{"formula": "rhombohedral Mg3 O6 W1", "sg": "R-3, #148", "case": "W-on-Mg antisite defect", "xc": "r2SCAN with HSE06 band edges", "remark": "further charges may be stable", "no. of unpaired e⁻ (charge +4)": 0.00, "no. of unpaired e⁻ (charge +3)": 1, "no. of unpaired e⁻ (charge +2)": 0.00, "no. of unpaired e⁻ (charge +1)": 1, "no. of unpaired e⁻ (charge -1)": 1}